compound, space group, case, theory, electronic specific heat coefficient [mJ/(mol K²)], expt.
Ni-Ag-Al compound Ni3Ag2Al, C2/m, -, PBEsol+DMFT, 11.304, -
C54 TiSi2, Fddd, -1.2% biaxial strain in the (001) plane, PBEsol+DMFT, 2.862, "unstrained TiSi2 (face-centred orthorhombic, Fddd): Sommerfeld coefficient 3.36 mJ/(mol K²) (single crystal, low-temperature heat capacity)"
Ni-Cu compound NiCu5, P2/m, -, PBEsol+DMFT, 7.794, -
rutile niobium dioxide (NbO2), -, -, PBEsol+DMFT, 4.227, -